First-principles data

Task: estimate the r2SCAN+U shifted to the HSE06 gap result for Zr2FeNaF11 (C2/m, no. 12).
Answer: refractive index at long wavelengths 1.50, electronic permittivity 2.24, refractive index at 589 nm 1.51, birefringence at long wavelengths 0.025, birefringence at 589 nm 0.027 and Abbe number 61

Q: What does r2SCAN+rVV10 shifted to the HSE06 gap give for C12H8MnN2O4 (C2/c, no. 15)?
A: The refractive index at long wavelengths is 1.78, the electronic permittivity is 3.16, the refractive index at 589 nm is 1.82, the birefringence at long wavelengths is 0.285, the birefringence at 589 nm is 0.314 and the Abbe number is 26.

Task: estimate the r2SCAN+rVV10 shifted to the HSE06 gap result for NbO2Cl (Pnma).
Answer: refractive index at long wavelengths 2.22, electronic permittivity 4.95, refractive index at 589 nm 2.31, birefringence at long wavelengths 0.172, birefringence at 589 nm 0.203 and Abbe number 18

Task: estimate the r2SCAN shifted to the HSE06 gap result for Cu3LiBr4 (I-42m, no. 121).
Answer: refractive index at long wavelengths 1.97, electronic permittivity 3.86, refractive index at 589 nm 2.03, birefringence at long wavelengths 0.001, birefringence at 589 nm 0.001 and Abbe number 16

Task: estimate the r2SCAN shifted to the HSE06 gap result for MoZnSr2O6 (P21/c, no. 14).
Answer: refractive index at long wavelengths 2.20, electronic permittivity 4.85, refractive index at 589 nm 2.29, birefringence at long wavelengths 0.008, birefringence at 589 nm 0.007 and Abbe number 17

Task: estimate the r2SCAN+rVV10 shifted to the HSE06 gap result for Fr3KTe2O6 (P-3m1, no. 164).
Answer: refractive index at long wavelengths 1.78, electronic permittivity 3.16, refractive index at 589 nm 1.81, birefringence at long wavelengths 0.065, birefringence at 589 nm 0.074 and Abbe number 30

Task: estimate the r2SCAN+U+rVV10 shifted to the HSE06 gap result for CoRbBr4 (I41/amd, no. 141).
Answer: refractive index at long wavelengths 1.85, electronic permittivity 3.43, refractive index at 589 nm 2.27, birefringence at long wavelengths 0.092, birefringence at 589 nm 0.433 and onset of direct absorption at 1 per μm 2.26 eV

Task: estimate the r2SCAN+rVV10 shifted to the HSE06 gap result for MoNaCsS4 (P21/m, no. 11).
Answer: refractive index at long wavelengths 2.36, electronic permittivity 5.55, refractive index at 589 nm 2.69, birefringence at long wavelengths 0.037, birefringence at 589 nm 0.128 and onset of direct absorption at 1 per μm 2.50 eV